We ran r2SCAN meta-GGA on Ba3In2P4 (C2/c) and found that its magnetic moment is 0.00 μB/formula unit.

We ran r2SCAN meta-GGA on TlLuS2 (R-3m) and found that its magnetic moment is 0.00 μB/formula unit.

When PbVO3 (P21/m) is calculated with B1WC (remark: other calculations of this phase find no net moment), the magnetic moment is 1.0 μB/formula unit.

When PbTaSe2 (P-6m2) is calculated with optB88-vdW, the magnetic moment is 0.00 μB/formula unit.

We ran r2SCAN meta-GGA on Ba2GaHfO5F (I4mm) and found that its magnetic moment is 0.00 μB/formula unit.

We ran HISS on TiMnPt2 (I4/mmm) (remark: other calculations of this phase find no net moment) and found that its magnetic moment is 4.76 μB/formula unit.

We ran r²SCAN+rVV10 on CsTl2VO4 (Imm2) and found that its magnetic moment is 0.00 μB/formula unit.

We ran r²SCAN+U+rVV10 on CsFeH3CP2O10 (P21/c) and found that its magnetic moment is 0.00 μB/formula unit.

We ran r²SCAN+rVV10 on CsKLi2Cl4 (I-4) and found that its magnetic moment is 0.00 μB/formula unit.

When CePt (Cmcm) is calculated with vdW-DF3-opt2, the magnetic moment is 0.61 μB/formula unit.

We ran r2SCAN meta-GGA on Hf5Nb3 (P3m1) and found that its magnetic moment is 0.00 μB/formula unit.

We ran r²SCAN+rVV10 on tungstic oxide (WO3) (R3c) and found that its magnetic moment is 0.00 μB/formula unit.